Calculated properties

Compound & Symmetry & Functional & Largest atomic moment [μB] & Magnetisation [T] & Size of the spin polarisation at Fermi level [%] & Lead of parallel spins over the best other order [meV per magnetic atom] \\
\hline
MnCo2Al4 & R-3m & r²SCAN & 3.17 & 0.00 & 0.00 & -16 \\